Computed values

compound, symmetry, case, theory, remark, result
PtTe, P42/mmc, -, DFT (r2SCAN), without scattering by electrons, "BTE-calculated LTC along the a axis at room temperature using r2SCAN 20.81 W m⁻¹ K⁻¹; κ_lat,b (300 K, BTE, r2SCAN) 20.81 W m⁻¹ K⁻¹; lattice thermal conductivity along the c axis at room temperature (BTE, r2SCAN) 15.25 W m⁻¹ K⁻¹; directionally averaged lattice thermal conductivity κl at room temperature for a monoisotopic composition (Peierls–Boltzmann equation, r2SCAN) 19.20 W m⁻¹ K⁻¹; max. principal κL (300 K, BTE, r2SCAN) 20.81 W m⁻¹ K⁻¹"
Ca₄N₂S, #63, n-type conduction, r²SCAN+SOC, -, thermopower at 600 K for a doping level of 1e+18 cm⁻³ -502 uV/K; thermopower at 600 K for a doping level of 1e+19 cm⁻³ -307 uV/K; thermopower at 600 K for a doping level of 1e+20 cm⁻³ -140 uV/K; thermopower at 600 K for a doping level of 1e+21 cm⁻³ -68 uV/K
W2Mn3Si, P63/mmc, -, DFT (r2SCAN), -, net magnetization 0.0 μB per atom
GaCuGeS₄, #82, -, DFT (r2SCAN), -, max. phonon frequency 407 cm^-1; frequency of the uppermost LO branch as q → 0 407 cm^-1; centroid of the phonon DOS 225 cm^-1; Debye temperature ΘD based on the mean phonon frequency ⟨ω⟩ 432 K; widest phononic band gap 46 cm^-1; zero-point energy (ZPE) 41.9 meV per atom